Ta2WMo (space group P4/mmm) by DFT-r2SCAN => distance to the convex hull 8 meV atom⁻¹, cohesive energy 7.53 eV per atom, density of states at the Fermi energy 0.69 per eV per atom, band-structure Sommerfeld coefficient γ_band 6.52 mJ/(mol K²), crystallographic density D_x 15.95 g/cm3, E_form (SOC) -0.151 eV per atom
B1 YTe by r²SCAN+rVV10 => distance to the convex hull 35 meV atom⁻¹, cohesive energy 4.97 eV per atom, density of states at the Fermi energy 0.56 per eV per atom, band-structure Sommerfeld coefficient γ_band 2.64 mJ/(mol K²), crystallographic density D_x 6.22 g/cm3, E_form (SOC) -1.534 eV per atom
MoFe4Pt (space group F-43m) by DFT-r2SCAN => distance to the convex hull 119 meV atom⁻¹, cohesive energy 5.03 eV per atom, density of states at the Fermi energy 0.58 per eV per atom, band-structure Sommerfeld coefficient γ_band 8.28 mJ/(mol K²), crystallographic density D_x 11.15 g/cm3, E_form (SOC) -0.028 eV per atom
Ti3NbS8 (space group R-3m) by r²SCAN+rVV10 => distance to the convex hull 22 meV atom⁻¹, cohesive energy 5.27 eV per atom, density of states at the Fermi energy 0.38 per eV per atom, band-structure Sommerfeld coefficient γ_band 10.7 mJ/(mol K²), crystallographic density D_x 3.44 g/cm3
TaPd2Au2 (space group C2/m) by DFT-r2SCAN => distance to the convex hull 0.0 meV atom⁻¹, cohesive energy 4.93 eV per atom, density of states at the Fermi energy 0.31 per eV per atom, band-structure Sommerfeld coefficient γ_band 3.60 mJ/(mol K²), crystallographic density D_x 16.27 g/cm3, E_form (SOC) -0.350 eV per atom
Na3U2TiN6 (space group C2/m) by DFT-r2SCAN => distance to the convex hull 14 meV atom⁻¹, cohesive energy 5.18 eV per atom, density of states at the Fermi energy 0.09 per eV per atom, band-structure Sommerfeld coefficient γ_band 2.5 mJ/(mol K²), crystallographic density D_x 6.93 g/cm3, E_form (SOC) -1.258 eV per atom
SrLa2Ga4 (space group Immm) by DFT-r2SCAN => distance to the convex hull 62 meV atom⁻¹, cohesive energy 3.64 eV per atom, density of states at the Fermi energy 0.51 per eV per atom, band-structure Sommerfeld coefficient γ_band 8.47 mJ/(mol K²), crystallographic density D_x 5.66 g/cm3
YZn6Ga2 (space group P4/mmm) by DFT-r2SCAN => distance to the convex hull 48 meV atom⁻¹, cohesive energy 2.32 eV per atom, density of states at the Fermi energy 0.21 per eV per atom, band-structure Sommerfeld coefficient γ_band 4.41 mJ/(mol K²), crystallographic density D_x 7.03 g/cm3